Simulation summary

| Formula | Symmetry | System | Method | Result |
|---|---|---|---|---|
| CaLaMgO₆W | Cm | - | SevenNet-0 (machine-learned potential) | incompressibility 115 GPa |
| NiSeO2 | P1 | at 600 K | r2SCAN+U | phononic part of the thermal conductivity 1.7 W m⁻¹ K⁻¹; isotopically pure lattice thermal conductivity 1.7 W m⁻¹ K⁻¹; lattice thermal conductivity at a crystallite size of 100 nm 1.4 W m⁻¹ K⁻¹; phonon thermal diffusivity 0.64 mm²/s; C_V/V 2.70 MJ/(m³ K); mode-heat-capacity-weighted average anharmonic linewidth as a percentage of frequency 7.2 |
| Cl₄F₆PSb | P4/n | - | r2SCAN+rVV10 | formation energy relative to the convex hull 136 meV atom⁻¹; atomisation energy per atom 3.30 eV/atom; density ρ 2.98 g/cc; formation energy per atom including spin-orbit coupling -1.889 eV/atom |
| Cd₄Hg₂S₅Te | C222 | - | r2SCAN | computed widest band gap in the vicinity of the Fermi level 0.737 eV; computed energy gap between occupied and unoccupied states 0.737 eV |
| sodium cadmium oxide (Na₁₄Cd₂O₉) | P3̄ | magnesium-for-sodium substitution, 6g site at (0.04, 0.36, 0.09), under growth conditions most favorable to the defect | r2SCAN with HSE06 band edges | defect formation energy ΔH_D,q (q = +1, E_F = E_V) -1.31 eV; defect formation energy ΔH_D,q (q = 0, E_F = E_V) 1.48 eV |
| TiFe₆Co intermetallic | I4/mmm | - | r2SCAN | highest magnetic moment on any atom 2.68 μ_B; net magnetization 1.82 T; absolute value of the spin polarization at E_F 17 % |
| B₃₆CCa₂Si₉ | Cm | - | r2SCAN | EFG V_zz (Ca) 2.09 ×10²¹ V/m²; η of the EFG at Ca 0.54; unsigned quadrupole coupling constant (QCC) of Ca 2.06 MHz; highest ν_NQR(Ca) 0.429 MHz; EFG V_zz (C) -1.23 ×10²¹ V/m²; η of the EFG at C 0.14 |
| HfZrHgIn intermetallic | I4/mmm | P = 15 GPa | PBEsol | near-Fermi-level density of states (DOS, window half-width ≈ 0.2 eV) 0.680 states/eV per atom |
| Zr₂Sn intermetallic | I4/mmm | - | r2SCAN | density ρ 7.410 g/cc; average nearest-neighbor distance 3.072 Å; length of lattice vector a 3.727 Å; lattice parameter c 9.715 Å; avg. NN distance at the Zr site (14 neighbors) 3.299 Å |
| cubic TiRu(110) on top of L12 VRh₃(110) | - | - | r2SCAN+rVV10 | work of separation W_sep 4.68 J m⁻²; smallest cross-interface atomic separation 2.38 Å; ΔΦ (TiRu relative to VRh₃) 0.28 eV |
| tetragonal cobalt(II) sulfide | - | - | r2SCAN | incompressibility 37 GPa |
| AlCu₂FeO₇Sr₂ | Ima2 | - | r2SCAN+U | ΔH_f -2.17 eV/atom |